DFT results

trigonal Hg1 Se2 Zn1 (space group P3m1, no. 156) | LDA | unit cell volume 99.16 Å³ | number of formula units Z 1